Formula & Space group & Theory & Cell volume V [Å³] & Number of atoms in the cell \\
\hline
ordered Hf0.5Zr0.5S2 & P-4m2, no. 115 & DFT (LDA) & 116.7 & 6 \\